## CaLaAl3O7 in Cmm2, orthorhombic, at 300 kelvin
r2SCAN results
lattice thermal conductivity κL in the a direction: 2.0 W/m·K
κph ∥ b: 2.4 W/m·K
lattice thermal conductivity along [001]: 2.0 W/m·K

## Ba2CdWO6 in I4/m, tetragonal
r2SCAN results
polycrystalline shear modulus in the Voigt-Reuss-Hill approximation: 45.95 GPa
Hill-averaged Young's modulus: 123.7 GPa
elastic stiffness constant C11: 206.6 GPa
elastic stiffness constant C12: 87.86 GPa
elastic stiffness constant C13: 99.28 GPa

## Ba2InAsTe5 in Cmc2_1, orthorhombic
r2SCAN+rVV10 results
me*: 0.46 mₑ

## NaLiSn2Br6 in R3, rhombohedral, Ga-on-Sn substitution (site 1 of 2), 1 out of 6
r2SCAN results
cell spin magnetic moment: 1 Bohr magnetons
maximum site-projected spin moment: 0.351 Bohr magnetons

## Ni3Ti-type TiPd3
r2SCAN results
root-mean-square displacement of Ti along one axis at 298 K: 0.078 angstrom
root-mean-square displacement of Pd along one axis at 298 K: 0.071 angstrom

## Zr0.75Th0.25Ge2 in Cmcm, orthorhombic, random solid solution
r2SCAN results
average volume per atom: 20 Å^3/atom

## Sr2Pt3AuSb4 in P-4m2
r2SCAN results
Sr-site Vzz: -0.89 ×10²¹ V/m²
Sr-site field-gradient asymmetry parameter: 0.67
magnitude of e²qQ/h at the Sr site: 6.58 MHz
highest nuclear quadrupole resonance frequency of strontium: 1.06 MHz

## Pt4Si7 in Pnma, orthorhombic
r2SCAN results
magnetization M: 0.0 μ_B/atom

## NaUSiO5 in C2/c, monoclinic
r2SCAN+U results
average volume per atom: 14 Å^3/atom

## RbCuBr3 in I4/mmm, tetragonal
r2SCAN+U+rVV10 results
optical reflectivity R at 450 nm: 7 %
optical reflectivity R at 550 nm: 21 %
optical reflectivity R at 633 nm: 17 %
optical reflectivity R at 650 nm: 16 %

## CoMo3Te4 in P-1, triclinic
r2SCAN+rVV10 results
heat of formation: -0.2 eV/atom

## Rb2Li2PaS4 in C2/m, monoclinic
r2SCAN+rVV10 results
Rb-site Vzz: -2.40 ×10²¹ V/m²
Rb-site field-gradient asymmetry parameter: 0.08
magnitude of e²qQ/h at the Rb site: 7.75 MHz
highest nuclear quadrupole resonance frequency of rubidium: 3.88 MHz
Li-site Vzz: -0.048 ×10²¹ V/m²
Li-site field-gradient asymmetry parameter: 0.88

## Li6ZnI8 in Fm-3m, cubic
r2SCAN+rVV10 results
Li-site Vzz: 0.00 ×10²¹ V/m²
Zn-site Vzz: 0.00 ×10²¹ V/m²

## Zn2InGaCl6 in C2/c, monoclinic
r2SCAN+rVV10 results
formation energy relative to the convex hull: 70 meV atom⁻¹
cohesive energy: 2.87 eV/atom
density: 3.54 g/cm3

## ordered Mg0.5Zn0.5 in Pm-3m, cubic
r2SCAN results
mean Mg Bader volume: 6.4 Å³
mean Zn Bader volume: 28.3 Å³

## monoclinic TaON(11-1) deposited on cubic MgSe2(100)
r2SCAN+rVV10 results
work per unit area to separate the interface into two free surfaces: 0.63 J m⁻²
shortest interatomic distance across the interface: 2.08 angstrom
interface dipole barrier: -0.39 eV